Computed values

With r²SCAN, we obtain for IrSbTe (P2₁3, cubic) (600 K) a phonon frequency below which 50% of the heat is carried for a grain size of 100 nm of 78 cm-1 and a phonon frequency below which 90% of the heat is carried for a grain size of 100 nm of 133 cm-1.

With r²SCAN, we obtain for Ca2Bi2O2S3 (C2/m) (at 300 K) a phonon frequency below which 50% of the heat is carried for a grain size of 100 nm of 58 cm-1 and a phonon frequency below which 90% of the heat is carried for a grain size of 100 nm of 223 cm-1.